r2SCAN with HSE06 band edges run on ordered BeGeAs1.5P0.5 (space group C2), vacancy on the Ge sublattice (V_Ge), in the growth that favours it most (remark: further charges may be stable) finished: charge-state -4 formation energy (EF at the VB maximum) = 7.81 eV
r2SCAN with HSE06 band edges run on Li8N2Te (space group I4_1md), Te interstitial (Te_i), in the growth that favours it most (remark: further charges may be stable) finished: charge-state -1 formation energy (EF at the VB maximum) = 7.99 eV, charge-state -2 formation energy (EF at the VB maximum) = 10.34 eV